In the lab, Pd2Ge (Fe2P type, P-62m) shows a density of 10.69 g/cm³ (X-ray density). At the r2SCAN level, hexagonal Pd₂Ge (P6₃/mmc, No. 194) shows a density ρ of 10.56 g/cc, a mean NN distance of 2.590 Å, a unit-cell parameter a of 4.283 Å and a ⟨d⟩ from the Ge site to its 11 NNs of 2.741 Å.
At the r2SCAN+rVV10 level, rhombohedral Ba₂RhGe (R3m, No. 160) shows a density ρ of 5.17 g/cc.
At the rev-vdW-DF2 level, NaB13C2 (Imma) shows a density ρ of 2.49 g/cc and a decomposition energy (negative if stable) of -58 meV atom⁻¹.
At the r2SCAN level, Co3SnB (Pm-3m) shows a density ρ of 8.87 g/cc, a decomposition energy (negative if stable) of 136 meV atom⁻¹, a cohesive energy of 4.71 eV atom⁻¹ and an electronic density of states at the Fermi level N(EF) of 0.39 per eV per atom.
At the r2SCAN+rVV10 level, amorphous Ti80Si15Ba5 oxide (remark: a learned potential made the glass) shows a density ρ of 3.813 g/cc, a Young's modulus E of 107.126 GPa, an avg. CN of cations of 5.535, a mean bond length ⟨d⟩ of 1.981 Å and an E_form of -3.253 eV atom⁻¹.
At the r2SCAN level, hexagonal WMo₄ReC₆ (P6̄2m, No. 189) shows a density ρ of 11.13 g/cc, a decomposition energy (negative if stable) of -5 meV atom⁻¹, a cohesive energy of 7.13 eV atom⁻¹ and an electronic density of states at the Fermi level N(EF) of 0.14 per eV per atom.
According to r2SCAN+rVV10, gallium tin zinc oxide glass (Sn/(Ga+Sn+Zn) = 0.35, Zn/(Ga+Sn+Zn) = 0.29) (remark: a learned potential made the glass) has a density ρ of 5.880 g/cc, a Young's modulus E of 111.828 GPa, an avg. CN of cations of 4.932, a mean bond length ⟨d⟩ of 1.989 Å and an E_form of -1.804 eV atom⁻¹.
At the r2SCAN level, tetragonal Hf₅In₁₁ (P4mm, No. 99) shows a density ρ of 10.25 g/cc, a mean NN distance of 3.053 Å, a unit-cell parameter a of 4.334 Å, a lattice parameter c of 18.59 Å and a ⟨d⟩ from the Hf site to its 12 NNs of 3.132 Å.